- LaCoNi₂Ga₄ intermetallic (R3̄m, rhombohedral): r2SCAN meta-GGA plasma energy 3.39 eV, rms band velocity at the Fermi level 3.86 ×10⁵ m/s, ρλ 17.7 ×10⁻¹⁶ Ω m², minimum plasma frequency 2.35 eV, highest plasma frequency ωp in any direction 3.81 eV, ρλ product along the best axis 14.5 ×10⁻¹⁶ Ω m²
- Zr₂Ti₄In₃N₃ (zirconium titanium indium nitride) (C2/c, monoclinic): r2SCAN meta-GGA plasma energy 2.31 eV, rms band velocity at the Fermi level 2.54 ×10⁵ m/s, ρλ 25.3 ×10⁻¹⁶ Ω m², minimum plasma frequency 2.25 eV, highest plasma frequency ωp in any direction 2.34 eV, ρλ product along the best axis 24.0 ×10⁻¹⁶ Ω m²
- NiRhCu₃ intermetallic (Cc, monoclinic): r2SCAN meta-GGA plasma energy 3.19 eV, rms band velocity at the Fermi level 2.52 ×10⁵ m/s, ρλ 14.7 ×10⁻¹⁶ Ω m², minimum plasma frequency 2.69 eV, highest plasma frequency ωp in any direction 3.53 eV, ρλ product along the best axis 12.5 ×10⁻¹⁶ Ω m²
- Zr₂PdCu₃In₂ intermetallic (P4̄m2, tetragonal): r2SCAN meta-GGA plasma energy 3.89 eV, rms band velocity at the Fermi level 6.33 ×10⁵ m/s, ρλ 21.2 ×10⁻¹⁶ Ω m², minimum plasma frequency 3.84 eV, highest plasma frequency ωp in any direction 3.98 eV, ρλ product along the best axis 21.0 ×10⁻¹⁶ Ω m²
- NiPt3 (Pnma): r2SCAN meta-GGA plasma energy 4.61 eV, rms band velocity at the Fermi level 3.54 ×10⁵ m/s, ρλ 10.2 ×10⁻¹⁶ Ω m², minimum plasma frequency 3.76 eV, highest plasma frequency ωp in any direction 5.21 eV, ρλ product along the best axis 7.99 ×10⁻¹⁶ Ω m²
- Ca₄YPd₅ intermetallic (P4/mmm, tetragonal): r2SCAN meta-GGA plasma energy 4.62 eV, rms band velocity at the Fermi level 7.10 ×10⁵ m/s, ρλ 17.9 ×10⁻¹⁶ Ω m², minimum plasma frequency 4.55 eV, highest plasma frequency ωp in any direction 4.66 eV, ρλ product along the best axis 17.0 ×10⁻¹⁶ Ω m²
- Ti₂FeCo intermetallic (P4/mmm, tetragonal): r2SCAN meta-GGA plasma energy 4.79 eV, rms band velocity at the Fermi level 5.13 ×10⁵ m/s, ρλ 11.3 ×10⁻¹⁶ Ω m², minimum plasma frequency 4.75 eV, highest plasma frequency ωp in any direction 4.86 eV, ρλ product along the best axis 11.0 ×10⁻¹⁶ Ω m²
- IrAgZn6 (Pmm2): r2SCAN meta-GGA plasma energy 5.92 eV, rms band velocity at the Fermi level 8.23 ×10⁵ m/s, ρλ 12.3 ×10⁻¹⁶ Ω m², minimum plasma frequency 4.23 eV, highest plasma frequency ωp in any direction 7.73 eV, ρλ product along the best axis 7.64 ×10⁻¹⁶ Ω m²